Simulation summary

Q: What does PET-OMat-S (machine-learned potential) give for orthorhombic AlSb (#63)?
A: The volume of the unit cell (8 atoms) is 197.4 Å³.

Q: What does r2SCAN give for monoclinic BBe$_{2}$F$_{2}$LiO$_{3}$ (#9)?
A: The volume of the unit cell (Z = 4) is 332.3 Å³ and the volume per atom is 9.230 Å³.

Task: estimate the r2SCAN+D3(BJ) result for t-O$_{2}$Zr.
Answer: volume of the unit cell 67.15 Å³ and number of formula units Z 2

Task: estimate the PBE+D3(BJ) result for tetragonal Br$_{2}$CdHgI$_{2}$ (#115).
Answer: volume of the unit cell 220.2 Å³ and number of atoms in the cell 6

Task: estimate the LDA result for cubic PuSb (#225).
Answer: volume of the unit cell (8 atoms) 225.9 Å³

Q: What does r2SCAN give for trigonal BiCsGeI$_{6}$ (#149)?
A: The volume of the unit cell is 463.9 Å³ and the number of atoms in the cell is 9.

Q: What does MACE-MPA-0 (a learned potential that was trained on PBE), at its own relaxed structure and not DFT's give for orthorhombic ErSi (#63)?
A: The volume of the unit cell is 169.4 Å³ and the number of atoms in the cell is 8.

Q: What does r2SCAN+rVV10 give for trigonal BrInTe (#156)?
A: The volume of the unit cell (3 atoms) is 110.8 Å³.

Q: What does SCAN give for tetragonal BaInMgPt$_{2}$ (#119)?
A: The volume of the unit cell is 229.7 Å³ and the number of formula units Z is 2.

Q: What does PBE give for pyrite-type O$_{2}$Sn?
A: The volume of the unit cell (Z = 4) is 138.6 Å³.

Task: estimate the GFN1-xTB (tight binding) result for rhombohedral AsIn$_{2}$P (#160).
Answer: volume of the unit cell (hexagonal axes, 12 atoms) 326.9 Å³

Task: estimate the SevenNet-l3i5 (machine-learned potential) result for Mo2S3 (P21/m).
Answer: volume of the unit cell 168.0 Å³ and number of atoms in the cell 10

Q: What does r2SCAN give for La6AuAl2 (P-62m)?
A: The volume of the unit cell (9 atoms) is 278.3 Å³.

Task: estimate the r2SCAN result for hexagonal HfSnTi (#194).
Answer: volume of the unit cell 120.7 Å³, number of atoms in the cell 6 and volume per atom 20.11 Å³

Q: What does PBEsol give for monoclinic Li$_{3}$N$_{4}$VZn$_{2}$ (#5)?
A: The volume of the unit cell (40 atoms) is 398.0 Å³ and the volume per atom is 9.950 Å³.

Q: What does HSE06 give for V2Au (C2/m)?
A: The volume of the unit cell (Z = 4) is 174.1 Å³ and the volume per atom is 14.51 Å³.

Task: estimate the r2SCAN result for tetragonal AgTl (#123) (remark: doubtful: it relaxed to a cell whose proportions differ from the given one's by over 8%).
Answer: volume of the unit cell (Z = 1) 45.70 Å³

Q: What does PET-OMat-S (machine-learned potential) give for orthorhombic Ag$_{2}$Cu$_{4}$GaSn (#38)?
A: The volume of the unit cell (Z = 2) is 244.2 Å³.

Task: estimate the PET-MAD-S 1.6 (machine-learned potential) result for Pb2Zn3SeTe4 (Imm2).
Answer: volume of the unit cell (Z = 2) 671.4 Å³

Q: What does r2SCAN+SOC give for tetragonal Ag$_{2}$LaZn$_{2}$ (#139)?
A: The volume of the unit cell (10 atoms) is 207.9 Å³ and the volume per atom is 20.79 Å³.

Q: What does r2SCAN give for tetragonal Ga$_{3}$Nb$_{4}$Ta (#140)?
A: The volume of the unit cell is 538.2 Å³ and the number of atoms in the cell is 32.

Q: What does PBEsol give for hexagonal CSnTaZr (#186)?
A: The volume of the unit cell is 130.7 Å³ and the number of formula units Z is 2.

Task: estimate the r2SCAN result for Rb2HfF6 (P-3m1).
Answer: volume of the unit cell 154.1 Å³ and number of atoms in the cell 9

Q: What does MACE-MPA-0 (machine-learned potential) give for tetragonal CrTa$_{5}$ (#123)?
A: The volume of the unit cell is 102.8 Å³ and the number of atoms in the cell is 6.

Task: estimate the r2SCAN result for tetragonal B$_{4}$InIr$_{4}$ (#86).
Answer: volume of the unit cell 232.9 Å³ and number of formula units Z 2

Task: estimate the r2SCAN result for Zr6C5 (P3112).
Answer: volume of the unit cell (33 atoms) 473.2 Å³

Task: estimate the r2SCAN+D3(BJ)-ATM result for zinc blende AsB.
Answer: volume of the unit cell 108.5 Å³, number of formula units Z 4 and volume per atom 13.56 Å³

Q: What does r2SCAN+rVV10 give for orthorhombic AsCdPSn (#24)?
A: The volume of the unit cell is 424.5 Å³, the number of formula units Z is 4 and the volume per atom is 26.53 Å³.

Q: What does PBEsol give for rhombohedral Mg$_{5}$S$_{3}$Se$_{2}$ (#160)?
A: The volume of the unit cell (hexagonal axes) is 717.3 Å³ and the number of formula units Z is 3.

Q: What does r2SCAN+rVV10 give for tetragonal Ba$_{3}$O$_{12}$SrTi$_{4}$ (#107)?
A: The volume of the unit cell is 502.0 Å³, the number of formula units Z is 2 and the volume per atom is 12.55 Å³.

Task: estimate the r2SCAN result for trigonal Ag$_{2}$As$_{8}$Ca$_{4}$Cd$_{3}$Mg$_{3}$ (#156).
Answer: volume of the unit cell 466.6 Å³, number of formula units Z 1 and volume per atom 23.33 Å³

Task: estimate the r2SCAN+SOC result for rhombohedral In$_{4}$N$_{4}$SZn (#160).
Answer: volume of the unit cell (hexagonal axes) 488.6 Å³, number of formula units Z 3 and volume per atom 16.29 Å³